First-principles data

Calculations on monoclinic CdSb$_2$S$_4$ [C2/m] with r2SCAN+rVV10 yield a volume of the conventional unit cell of 376.9 Å³, a number of formula units Z of 2 and a volume per atom of 26.92 Å³.
With DFT (PBEsol), we obtain for rhombohedral SnGeSSe [R3m] (remark: doubtful: it relaxed to a cell whose proportions differ from the given one's by over 8%) a volume of the conventional unit cell (hexagonal axes) of 272.4 Å³ and a number of formula units Z of 3.
With DFT-LDA, we obtain for tetragonal Zn$_5$Se$_2$Te$_3$ [I$\bar{4}$m2] a volume of the conventional unit cell of 501.4 Å³ and a number of formula units Z of 2.
Calculations on Ni2GaAl2 [P3m1] with r2SCAN meta-GGA yield a volume of the conventional unit cell of 67.35 Å³, a number of atoms in the cell of 5 and a volume per atom of 13.47 Å³.
Calculations on trigonal ordered Sn$_{0.125}$Ge$_{0.8125}$Si$_{0.0625}$ [P3m1] with DFT (PBEsol) yield a volume of the conventional unit cell (16 atoms) of 384.1 Å³.
With MACE-MPA-0 (machine-learned potential), we obtain for orthorhombic ordered PdGe$_{0.5}$Si$_{0.5}$ [Pmn2$_1$] a volume of the conventional unit cell of 124.2 Å³ and a number of atoms in the cell of 8.
Calculations on TiSiO4 [I41md] with PET-OMat-S (machine-learned potential) yield a volume of the conventional unit cell of 224.2 Å³ and a number of formula units Z of 4.
With r2SCAN meta-GGA, we obtain for tetragonal Ti$_2$Pd$_9$Pb [P4/mmm] a volume of the conventional unit cell (12 atoms) of 185.4 Å³.